RuRh$_{2}$Co (110) surface (P4/mmm, no. 123), 3.7 Å thick film by r2SCAN meta-GGA => magnetic moment 1.03 μB per atom
CaZrV2O8 (I-4m2), Mo on V's site, site 2b at 0 0 0.5 by r²SCAN with HSE06 band edges (remark: further charges may be stable) => PL FWHM (300 K, hole capture, initial charge 0) 0.72 eV
Y$_{2}$MoC$_{2}$ (P4$_{2}$/mnm, no. 136) by r2SCAN meta-GGA => product of resistivity and electron mean free path along the least favourable axis 33.8 ×10⁻¹⁶ Ω m²
TmBi$_{2}$O$_{4}$Br (P4/mmm, no. 123), 600 K by r2SCAN meta-GGA => median speed of the phonons responsible for heat conduction along the hardest heat-flow direction 1.4 km/s, median lifetime of heat-carrying phonons along the direction of lowest thermal conductivity 16 ps